First-principles data

compound	symmetry	system	functional	remark	result
Sc3Ag2Zn3	P-62m	-	r2SCAN meta-GGA	-	field gradient Vzz (Zn) 4.65 ×10²¹ V/m²; field gradient's asymmetry (Zn) 0.81; quadrupole coupling size (Zn) 13.7 MHz; highest NQR line (Zn) 3.74 MHz
monoclinic Ba3SrZn4In4	Pm	-	r2SCAN meta-GGA	-	mean distance from Ba to its 16 nearest neighbours 3.746 Å; mean distance from Sr to its 16 nearest neighbours 3.696 Å
tetragonal CaPdBN	P4/nmm	V_Pd^0 center, Pd-rich	r2SCAN meta-GGA	-	formation energy 1.67 eV
trigonal Mg6Pd3Sn	P-3m1	-	r2SCAN meta-GGA	-	bulk modulus 66 GPa
rhombohedral Sn2Ge2SSe3	R3m	-	MACE-MPA-0 (machine-learned potential)	without LO-TO splitting	highest zone-center phonon frequency 221 cm⁻¹
cubic La6Sn2CO	Fm-3m	-	r2SCAN meta-GGA	-	states at Fermi level with spin-orbit coupling 0.57 per eV per atom
orthorhombic BaVO3Cl	Pnma	(100) face, terminated by Ba over O	r2SCAN meta-GGA	-	tensile surface stress averaged over directions -0.3 N/m
orthorhombic W2RuNi	Pmm2	-	r2SCAN meta-GGA	-	mean Fermi velocity 3.631 10⁵ m/s